When Ta2NbRu6Pt3 in C2/m is calculated with r2SCAN+SOC, the unit cell volume is 353.7 Å³ and the number of formula units Z is 2.